MgGePBi in No. 160 by PBE → unit cell volume (hexagonal axes, Z = 3) 315.9 Å³